First-principles data

crystal & space group & theory & result \\
\hline
Co3Pt3Ni2 & Pmm2 & EAM (force field) & unit cell volume (Z = 1) 97.83 Å³ \\
CrNi8 intermetallic & I4/mmm, No. 139 & r²SCAN & volume of the unit cell 193.3 Å³; number of formula units Z 2 \\
thallium tin chloride (Tl2SnCl6) & Fm-3m, No. 225 & GGA-PBE & volume of the unit cell (36 atoms) 1078 Å³ \\
mercury zinc fluoride (HgZnF4) & Cmc2_1, No. 36 & r²SCAN & unit-cell volume 307.7 Å³; number of formula units Z 4 \\
Zr3ON3Br & Cmcm, No. 63 & r²SCAN+rVV10 & volume of the conventional unit cell 483.5 Å³; number of formula units Z 4 \\
Ba24AuIn16P31 & P1 & r²SCAN & unit-cell volume 2197 Å³; number of formula units Z 1 \\
cadmium tin sulfide (CdSnS2) & R3m, No. 160 & rev-vdW-DF2 & unit cell volume (hexagonal axes) 334.0 Å³; number of atoms in the cell 12 \\
platinum nickel silicide (PtNi2Si4) & R-3m, No. 166 & r²SCAN & conventional cell volume (hexagonal axes, Z = 3) 284.7 Å³ \\
ZrSeTe & P-3m1, No. 164 & PBE+D3(BJ) & unit cell volume 157.5 Å³; number of formula units Z 2; volume per atom 26.26 Å³ \\
Ge2SiC & Pmm2, No. 25 & WC & cell volume 64.87 Å³; number of atoms in the cell 4 \\
wurtzite CdTe & P6_3mc, No. 186 & MACE-MPA-0 (machine-learned potential) & volume of the conventional unit cell 147.4 Å³; number of formula units Z 2 \\
PtCoNiPdSi8 & R3m, No. 160 & r²SCAN+rVV10 & volume of the conventional unit cell (hexagonal axes, Z = 3) 510.9 Å³ \\
gold titanium sulfide (AuTiS2) & P-6m2, No. 187 & GGA-PBE & unit cell volume 76.68 Å³; number of atoms in the cell 4 \\
Sr3ZnIn intermetallic & Cmcm, No. 63 & PET-MAD-S 1.6 (machine-learned potential) & volume of the unit cell 731.0 Å³; number of formula units Z 4; volume per atom 36.55 Å³ \\
technetium germanide (TcGe) & Pnma, No. 62 & r²SCAN & volume of the unit cell 121.2 Å³; number of formula units Z 4 \\
tungsten phosphide (W2P3) & P-6m2, No. 187 & HSE12s & volume of the conventional unit cell 76.66 Å³; number of formula units Z 1; volume per atom 15.33 Å³ \\